compound & symmetry & method & result \\
\hline
Sr2BiScO6 & P21/c & r2SCAN & electrons per atom (filled shells, O 2p) 5.1; band centre from the valence band top (filled shells, O 2p) -1.39 eV \\
Li$_{3}$Pa$_{3}$Se$_{8}$ & R-3m & r²SCAN+rVV10 & electrons per atom (filled shells, Pa 6d) 2.5; electrons per atom (filled shells, Pa 5f) 1.7; band centre from the Fermi level (filled shells, Pa 5f) -1.57 eV; electrons per atom (filled shells, Se 4p) 4.5; band centre from the Fermi level (filled shells, Se 4p) -3.04 eV \\
Ba$_{4}$LaZr$_{3}$O$_{12}$ & Im-3m & r2SCAN & electrons per atom (filled shells, Zr 4d) 1.8; band centre from the Fermi level (filled shells, Zr 4d) -2.63 eV; electrons per atom (filled shells, O 2p) 5.0; band centre from the Fermi level (filled shells, O 2p) -1.63 eV \\
CeYGa$_{3}$ & Cmcm & r2SCAN & electrons per atom (filled shells, Ga 4s) 1.0; band centre from the Fermi level (filled shells, Ga 4s) -6.52 eV; electrons per atom (filled shells, Ga 4p) 2.3; band centre from the Fermi level (filled shells, Ga 4p) -2.12 eV \\
MgTaRuRh & F-43m & r2SCAN & electrons per atom (filled shells, Ta 5d) 3.8; band centre from the Fermi level (filled shells, Ta 5d) -3.40 eV; electrons per atom (filled shells, Ru 4d) 7.6; band centre from the Fermi level (filled shells, Ru 4d) -2.77 eV; electrons per atom (filled shells, Rh 4d) 8.4; band centre from the Fermi level (filled shells, Rh 4d) -3.52 eV \\
UPt$_{2}$Si$_{2}$ & P4/nmm & r2SCAN & electrons per atom (filled shells, U 6d) 2.7; band centre from the Fermi level (filled shells, U 6d) -3.42 eV; electrons per atom (filled shells, U 5f) 3.0; band centre from the Fermi level (filled shells, U 5f) -0.72 eV; electrons per atom (filled shells, Pt 5d) 8.9; band centre from the Fermi level (filled shells, Pt 5d) -4.57 eV \\
RbCu4P2 & R-3m & r2SCAN & electrons per atom (filled shells, Rb 4p) 6.0; band centre from the Fermi level (filled shells, Rb 4p) -12.20 eV; electrons per atom (filled shells, Cu 3d) 9.7; band centre from the Fermi level (filled shells, Cu 3d) -3.08 eV; electrons per atom (filled shells, P 3p) 4.3; band centre from the Fermi level (filled shells, P 3p) -3.56 eV \\
Lu$_{2}$Te$_{3}$ (lutetium sesquitelluride) & Fddd & r²SCAN+rVV10 & electrons per atom (filled shells, Lu 5d) 2.0; electrons per atom (filled shells, Lu 4f) 14; band centre from the valence band top (filled shells, Lu 4f) -5.23 eV; electrons per atom (filled shells, Te 5s) 1.7; band centre from the valence band top (filled shells, Te 5s) -10.78 eV; electrons per atom (filled shells, Te 5p) 4.5 \\